First-principles data

Q: What does r2SCAN give for RuCuAl (P-3m1)?
A: The volume of the conventional unit cell is 76.97 Å³ and the number of atoms in the cell is 6.

Task: estimate the r2SCAN+rVV10 result for Ta₂PtS₇ (tantalum platinum sulfide) (No. 12).
Answer: unit cell volume (Z = 4) 787.6 Å³ and volume per atom 19.69 Å³

Task: estimate the optB88-vdW result for intermetallic AgCu₂Ga (No. 216).
Answer: cell volume 231.4 Å³ and number of atoms in the cell 16

Task: estimate the r2SCAN result for Y₇ZnS₅ (yttrium zinc sulfide) (No. 63).
Answer: volume of the conventional unit cell 1181 Å³ and number of formula units Z 4

Task: estimate the r2SCAN result for Fe₆RhGe (iron rhodium germanide) (No. 123).
Answer: cell volume (8 atoms) 100.4 Å³

Task: estimate the r2SCAN+rVV10 result for Ca₂Mg₂CuP₃ (calcium magnesium copper phosphide) (No. 194).
Answer: cell volume (Z = 2) 320.5 Å³ and volume per atom 20.03 Å³

Q: What does r2SCAN give for CaNiSi₃ (calcium nickel silicide) (No. 107)?
A: The unit cell volume is 159.3 Å³ and the number of formula units Z is 2.

Task: estimate the r2SCAN result for ScFe₃Si₂ (scandium iron silicide) (No. 191).
Answer: volume of the unit cell (Z = 1) 80.58 Å³

Task: estimate the PBEsol result for intermetallic SrMgPd (No. 62).
Answer: cell volume V (12 atoms) 289.4 Å³

Task: estimate the MACE-MPA-0 (machine-learned potential) result for Mn₂SbCl (No. 156) (remark: doubtful: it relaxed to a cell whose proportions differ from the given one's by over 8%).
Answer: unit cell volume (4 atoms) 101.2 Å³

Q: What does r2SCAN give for CsTiF₄ (cesium titanium fluoride) (No. 74)?
A: The unit cell volume is 935.5 Å³ and the number of formula units Z is 8.

Q: What does LDA give for Sb2Al2N3P (P3m1)?
A: The unit cell volume is 118.5 Å³ and the number of formula units Z is 1.